Calculated properties

Crystal & Symmetry & Functional & Result \\
\hline
orthorhombic Sc3PtC & Imma & r2SCAN & shear modulus 55.0 GPa; E-modulus 143 GPa; ν 0.30; ρ_calc 6.52 g cm⁻³; bulk modulus B 120 GPa; Ranganathan–Ostoja-Starzewski anisotropy index 0.06 \\
cubic TiTaMnFe & F-43m & r2SCAN & shear modulus 120 GPa; E-modulus 308 GPa; ν 0.28; ρ_calc 10.5 g cm⁻³; bulk modulus B 230 GPa; Ranganathan–Ostoja-Starzewski anisotropy index 0.48 \\
monoclinic MgGeS3 & P2_1/c & r2SCAN+rVV10 & shear modulus 12.3 GPa; E-modulus 30.4 GPa; ν 0.24; ρ_calc 2.64 g cm⁻³; bulk modulus B 15.1 GPa; Ranganathan–Ostoja-Starzewski anisotropy index 4.4 \\
tetragonal Fe4Ni3 & I4/mmm & r2SCAN & shear modulus 61 GPa; E-modulus 165 GPa \\
Nb2Pd9Zn & P4/mmm & r2SCAN & shear modulus 84.3 GPa; E-modulus 221 GPa; ν 0.31; ρ_calc 11.1 g cm⁻³; bulk modulus B 195 GPa; Ranganathan–Ostoja-Starzewski anisotropy index 0.39 \\
Pb4Sn11WTe16 & I4/mmm & r2SCAN+rVV10 & shear modulus 21 GPa; E-modulus 54 GPa \\
tetragonal Pt8Al21 & I4_1/a & r2SCAN & shear modulus 71.3 GPa; E-modulus 184 GPa; ν 0.29; ρ_calc 7.87 g cm⁻³; bulk modulus B 146 GPa; Ranganathan–Ostoja-Starzewski anisotropy index 0.02 \\
trigonal Ti8Al4C3O & P-3m1 & r2SCAN & shear modulus 119 GPa; E-modulus 282 GPa; ν 0.19; ρ_calc 4.14 g cm⁻³; bulk modulus B 151 GPa; Ranganathan–Ostoja-Starzewski anisotropy index 0.02 \\
hexagonal Ca4Ta2O9 & P6_3/m & r2SCAN & shear modulus 52.7 GPa; E-modulus 136 GPa; ν 0.29; ρ_calc 5.32 g cm⁻³; bulk modulus B 102 GPa; Ranganathan–Ostoja-Starzewski anisotropy index 0.28 \\
BaCaAg4 & P6/mmm & r2SCAN & shear modulus 17.4 GPa; E-modulus 46.0 GPa; ν 0.32; ρ_calc 6.38 g cm⁻³; bulk modulus B 41.4 GPa; Ranganathan–Ostoja-Starzewski anisotropy index 0.24 \\
monoclinic SrCo2O4 & P2_1/m & r2SCAN+U & shear modulus 87.6 GPa; E-modulus 224 GPa; ν 0.28; ρ_calc 5.79 g cm⁻³; bulk modulus B 168 GPa; Ranganathan–Ostoja-Starzewski anisotropy index 0.81 \\
PtSbAs & P213 & r2SCAN & shear modulus 82.2 GPa; E-modulus 204 GPa; ν 0.24; ρ_calc 10.6 g cm⁻³; bulk modulus B 133 GPa; Ranganathan–Ostoja-Starzewski anisotropy index 0.29 \\
tetragonal FeCu2Al3 & P4/mmm & r2SCAN & shear modulus 90.3 GPa; E-modulus 222 GPa; ν 0.23; ρ_calc 5.86 g cm⁻³; bulk modulus B 135 GPa; Ranganathan–Ostoja-Starzewski anisotropy index 0.83 \\
RbTiO(NO3)3 & P21 & r2SCAN+rVV10 & shear modulus 9 GPa; E-modulus 23 GPa \\
famatinite-type In0.25Ga0.75N & - & r2SCAN & shear modulus 93 GPa; E-modulus 239 GPa \\
tetragonal FePtCu2 & I-4m2 & r2SCAN & shear modulus 62.8 GPa; E-modulus 170 GPa; ν 0.35; ρ_calc 12.3 g cm⁻³; bulk modulus B 189 GPa; Ranganathan–Ostoja-Starzewski anisotropy index 1.1 \\